KCuNbN2 (space group P-4m2) by LDA → cell volume V (5 atoms) 80.33 Å³
Hf1 S5 Te1 Zr2 (space group P1, no. 1) by HSE06+D3 → cell volume V (9 atoms) 224.6 Å³
Cd1 Li4 Sb2 (space group Pmn2$_1$, no. 31) by r2SCAN+rVV10 → cell volume V 285.2 Å³, number of atoms in the cell 14
P1 Pb1 (space group R3m, no. 160) by r²SCAN → cell volume V (hexagonal axes) 346.2 Å³, number of formula units Z 6, volume per atom 28.85 Å³
Ni2MoGe2Si4 (space group C222) by r²SCAN → cell volume V 247.2 Å³, number of atoms in the cell 18, volume per atom 13.73 Å³
Na1 S7 Si1 Y3 (space group P6$_3$, no. 173) by r2SCAN+rVV10 → cell volume V (24 atoms) 485.3 Å³, volume per atom 20.22 Å³
Al1 In2 N3 (space group P3m1, no. 156) by HSE → cell volume V 82.45 Å³, number of atoms in the cell 6
gadolinium gallium garnet (Gd$_3$Ga$_5$O$_{12}$) by LDA → cell volume V 1826 Å³, number of formula units Z 8
Cl3 Co1 Cs1 (space group P6$_3$/mmc, no. 194) by GGA-PBEsol → cell volume V 254.1 Å³, number of atoms in the cell 10
Ca4AsI5 (space group C2/m) by HSE → cell volume V 747.2 Å³, number of formula units Z 2
O7 Os2 Yb2 (space group Imma, no. 74) by r²SCAN → cell volume V (Z = 4) 525.4 Å³
Al2 As3 Ga1 (space group P3m1, no. 156) by LDA → cell volume V 134.2 Å³, number of atoms in the cell 6
Al2 Co1 (space group P-62m, no. 189) by r²SCAN → cell volume V (9 atoms) 114.8 Å³
As2 O8 Sr1 Zr1 (space group C2/m, no. 12) by HSE → cell volume V 365.9 Å³, number of formula units Z 2
As4O6 (space group Cmcm) by r2SCAN+rVV10 → cell volume V (120 atoms) 2533 Å³, volume per atom 21.11 Å³
Li2 P3 Pd5 (space group C2/c, no. 15) by r²SCAN → cell volume V 611.2 Å³, number of atoms in the cell 40, volume per atom 15.28 Å³